Simulation summary

Formula; Symmetry; Functional; Remark; ΔE_mix vs. I4/mmm Rb2CuAuI6 and I4/mmm Rb2CuAuBr6 [meV atom⁻¹]
Rb2CuAuI2Br4; Fmmm; PBEsol; doubtful: the cell and its end members may not have kept one structure; -2.923